Simulation summary

With r2SCAN shifted to the HSE06 gap, we obtain for CeSi3N5 [P212121] a refractive index at 589 nm for light polarized along a of 2.03, a refractive index at 589 nm for light polarized along b of 2.02 and a refractive index for 589 nm light polarised parallel to the c-axis of 2.02.